DFT results

Q: What does PET-OMat-S (machine-learned potential) give for ScAlPAs (Pmn2<sub>1</sub>)?
A: The cell volume V is 184.4 Å³ and the number of formula units Z is 2.

Q: What does revPBE+D3 give for Hg6S3Te2Se (P31m)?
A: The volume of the unit cell (Z = 1) is 337.1 Å³ and the volume per atom is 28.09 Å³.

Task: estimate the DFT (r2SCAN) result for the Sc-Pd-Ga compound ScPdGa (Pnma).
Answer: volume of the unit cell 207.1 Å³ and number of atoms in the cell 12

Q: What does PET-MAD-S 1.6 (machine-learned potential) give for zincite (zinc monoxide)?
A: The cell volume is 47.21 Å³ and the number of formula units Z is 2.

Task: estimate the DFT-PBEsol result for tantalum disilicide (TaSi<sub>2</sub>) (Cmcm).
Answer: conventional cell volume (12 atoms) 176.9 Å³ and volume per atom 14.74 Å³

Task: estimate the DFT-PBE result for Ge<sub>2</sub>N<sub>2</sub>O (Imm2).
Answer: unit-cell volume (10 atoms) 143.3 Å³

Q: What does DFT-PBEsol give for Ni2ZnSi2 (C2/m)?
A: The unit cell volume (10 atoms) is 134.5 Å³ and the volume per atom is 13.45 Å³.

Q: What does DFT (r2SCAN) give for the Ba-Cu-Al compound BaCu<sub>2</sub>Al (R-3m)?
A: The unit cell volume (hexagonal axes, 12 atoms) is 275.5 Å³.

Q: What does hybrid DFT (HSE06) give for Ac<sub>2</sub>SeTeCl<sub>2</sub> (P-3m1)?
A: The volume of the unit cell (Z = 1) is 176.6 Å³ and the volume per atom is 29.43 Å³.

Q: What does PET-OMat-S (machine-learned potential) give for Si3Ge8C (Pm)?
A: The unit-cell volume is 246.3 Å³ and the number of formula units Z is 1.

Q: What does DFT (r2SCAN) give for the Mo-Ni-Pd-Pt compound MoNiPdPt (P4mm)?
A: The volume of the unit cell (Z = 1) is 55.92 Å³ and the volume per atom is 13.98 Å³.

Task: estimate the DFT-PBEsol result for PtPd2IrSi4 (Pm).
Answer: volume of the conventional unit cell 116.3 Å³ and number of formula units Z 1